| Crystal | Space group | System | Theory | Remark | Result |
|---|---|---|---|---|---|
| Li4Ca3Si2N6 | C2/m | electrons in the conduction band | r2SCAN+SOC | - | Seebeck coefficient S at T = 300 K and doping concentration 1e+18 cm⁻³ -501 uV/K; Seebeck coefficient S at T = 300 K and doping concentration 1e+19 cm⁻³ -305 uV/K; Seebeck coefficient S at T = 300 K and doping concentration 1e+20 cm⁻³ -126 uV/K; Seebeck coefficient S at T = 300 K and doping concentration 1e+21 cm⁻³ -28 uV/K |
| FeCo3Ni2 | P-62m | - | r2SCAN | - | shear modulus μ 79 GPa; elastic modulus 211 GPa |
| CaCuPt2O6 | C2/m | - | r2SCAN+U | the magnetic order is undecided | net magnetization 0.00 μB/atom |
| Y2ZnSi3 | Fddd | (011) surface plane | r2SCAN | - | surface energy γ 0.94 J/m^2 |
| NaAg3ZrSe4 | P-43m | - | LDA | - | relative permittivity εr (electronic contribution, averaged over directions) 5.930; direction-averaged n(0) 2.435; signed birefringence (nε − nω) 0.000 |
| FeRh3Al2 | P4/mmm | +1.5% [100] uniaxial strain | PBEsol+DMFT | - | largest screened d-shell local moment in the paramagnetic phase 2.967 μ_B; max. instantaneous d moment 3.093 μ_B |
| Hf2PdH2 | I4/mmm | - | r2SCAN | - | CIELAB lightness L* 69; CIE 1976 a* coordinate 4; b* value 11; chroma (C*ab) 12 |
| HfNbSb | Pnma | - | r2SCAN | - | CIELAB lightness L* 77; CIE 1976 a* coordinate 0.00; b* value 4; chroma (C*ab) 4 |
| BaSrLaBiO6 | P-1 | holes | r2SCAN+SOC | - | (S²σ/τ)_max at T = 300 K 11 ×10¹⁰ W/(m K² s); (S²σ/τ)_max at T = 600 K 19 ×10¹⁰ W/(m K² s); (S²σ/τ)_max at T = 900 K 23 ×10¹⁰ W/(m K² s) |
| NaLiSe | Pnma | electrons in the conduction band | r2SCAN+SOC | - | Seebeck coefficient S at T = 600 K and doping concentration 1e+18 cm⁻³ -412 uV/K; Seebeck coefficient S at T = 600 K and doping concentration 1e+19 cm⁻³ -221 uV/K; Seebeck coefficient S at T = 600 K and doping concentration 1e+20 cm⁻³ -75 uV/K |
| rubidium tetrachlorocuprate (Rb2CuCl4) | Cmce | - | LDA | - | rigidity modulus μ of the isotropic aggregate 10.7 GPa; effective isotropic Young modulus Y 28.8 GPa; aggregate Poisson's ratio 0.344; elastic constant C11 50.5 GPa; elastic constant C12 15.0 GPa; elastic constant C13 23.0 GPa |
| BaAg2MgV2O8 | P-3 | point defect N_O, at (x, y, z) = (0.09, 0.33, 0.68), Wyckoff 6g | HSE06 | - | (+3/+2) thermodynamic transition level below the conduction band edge 4.04 eV; (+2/0) thermodynamic transition level above the valence band edge 1.19 eV; (+2/0) thermodynamic transition level below the conduction band edge 3.23 eV; (0/-1) thermodynamic transition level above the valence band edge 1.48 eV; (0/-1) thermodynamic transition level below the conduction band edge 2.94 eV |